[HSE06 with spin-orbit coupling] Ba3Ag4As4 (Immm): narrowing of HSE06's band gap by spin-orbit coupling = 0.00 eV